First-principles data

| Formula | Space group | Theory | Unit cell volume (Z = 2) [Å³] | Volume per atom [Å³] |
|---|---|---|---|---|
| monoclinic Hf₂TaTe₆ | C2/m, No. 12 | rVV10 | 554.3 | 30.79 |